Calculated properties

When Cs2PbCl3F [Immm] is calculated with r2SCAN+rVV10, the unit cell volume is 474.6 Å³ and the number of formula units Z is 2.
We ran PBEsol on Al₂As₆Ga₃In [Cm, monoclinic] and found that its unit cell volume (Z = 2) is 566.1 Å³.
We ran r2SCAN on FeRuTi₂ [Fm3̄m, cubic] and found that its unit cell volume is 217.8 Å³ and its number of atoms in the cell is 16.
When PbZrS3 [Pm-3m] is calculated with PBEsol, the unit cell volume (5 atoms) is 120.4 Å³ and the volume per atom is 24.08 Å³.
We ran r2SCAN+rVV10 on CdH2I2 [I4/mcm] and found that its unit cell volume is 541.6 Å³ and its number of atoms in the cell is 20.
We ran PBEsol on Hf₃N₄Ti [P2₁/m, monoclinic] and found that its unit cell volume (16 atoms) is 174.3 Å³.
When CrNb₄ [I4/m, tetragonal] is calculated with r2SCAN, the unit cell volume (10 atoms) is 166.9 Å³.
We ran r2SCAN on Sc13N15 [I4mm] and found that its unit cell volume is 703.4 Å³ and its number of atoms in the cell is 56.
We ran r2SCAN+rVV10 on C18H20Ag2N4O6S2 [P-1] and found that its unit cell volume is 509.6 Å³ and its number of atoms in the cell is 52.
When O₃PbZr [P4mm, tetragonal] is calculated with r2SCAN, the unit cell volume is 73.21 Å³, the number of atoms in the cell is 5 and the volume per atom is 14.64 Å³.
We ran r2SCAN+U+rVV10 on Cs₃FeI₅ [I4/mcm, tetragonal] and found that its unit cell volume (36 atoms) is 1653 Å³ and its volume per atom is 45.93 Å³.
We ran r2SCANh on K₃NbO₉Ta₂ [Cmmm, orthorhombic] and found that its unit cell volume is 378.7 Å³ and its number of atoms in the cell is 30.
When monoclinic Br₆Na₃Y is calculated with PBE, the unit cell volume is 619.8 Å³, the number of atoms in the cell is 20 and the volume per atom is 30.99 Å³.
We ran r2SCAN+rVV10 on Ag₂Al [Cmcm, orthorhombic] and found that its unit cell volume (Z = 4) is 194.8 Å³ and its volume per atom is 16.23 Å³.
We ran r2SCAN+rVV10 on ClCrInO₄ [C2/m, monoclinic] and found that its unit cell volume is 462.0 Å³ and its number of formula units Z is 4.
We ran HSE06+D3 on GaIn₃SSe₃ [P1, triclinic] and found that its unit cell volume is 224.1 Å³ and its number of atoms in the cell is 8.
When CuNi₂Sn [Pmmn, orthorhombic] is calculated with r2SCAN, the unit cell volume is 103.7 Å³ and the number of atoms in the cell is 8.
We ran PBEsol on CaSn3SeS3 [P4/mmm] and found that its unit cell volume (8 atoms) is 193.1 Å³.
When Sn3Ge2Si [Imm2] is calculated with PBEsol, the unit cell volume is 333.5 Å³, the number of atoms in the cell is 12 and the volume per atom is 27.79 Å³.
When Bi₆O₂₀P₄Ra [P1̄, triclinic] is calculated with r2SCAN, the unit cell volume (31 atoms) is 441.4 Å³.
We ran PBE on CdMgO₄Zn₂ [P3m1, trigonal] and found that its unit cell volume is 107.3 Å³ and its number of formula units Z is 1.
When Ba₂Cu₂FMgO₅ScSeSr₂Te [Pmma, orthorhombic] is calculated with HSE06+D3, the unit cell volume (32 atoms) is 527.4 Å³ and the volume per atom is 16.48 Å³.
When Fe₃Li₄O₁₆Sn₂V₃ [P1, triclinic] is calculated with r2SCAN+U, the unit cell volume is 292.6 Å³, the number of atoms in the cell is 28 and the volume per atom is 10.45 Å³.
We ran LDA on β-CdP₂ and found that its unit cell volume is 535.1 Å³ and its number of formula units Z is 8.
When AlGa₂InSb₄ [R3m, rhombohedral] is calculated with PBEsol, the unit cell volume (hexagonal axes, 24 atoms) is 724.8 Å³ and the volume per atom is 30.20 Å³.
We ran r2SCAN on layered LiNbO₂ and found that its unit cell volume (Z = 2) is 76.03 Å³ and its volume per atom is 9.504 Å³.
When WMoS4 [Cm] is calculated with LDA, the unit cell volume (12 atoms) is 202.4 Å³.
When O₆Pb₂TiZr [Amm2, orthorhombic] is calculated with MACE-MPA-0 (machine-learned potential), the unit cell volume (20 atoms) is 297.6 Å³.
When Al₆PSb₅ [Cm, monoclinic] is calculated with MACE-MPA-0+D3(BJ) (machine-learned potential), the unit cell volume (Z = 2) is 650.9 Å³.
When Co₂Si₂Y [I4/mmm, tetragonal] is calculated with PBEsol, the unit cell volume is 142.1 Å³, the number of atoms in the cell is 10 and the volume per atom is 14.21 Å³.
When Pb₇Se₈Sn [Fm3̄m, cubic] is calculated with BEEF-vdW, the unit cell volume (Z = 4) is 1963 Å³.
We ran r2SCAN on AuLaY₄ [P4/mmm, tetragonal] and found that its unit cell volume (Z = 1) is 183.8 Å³.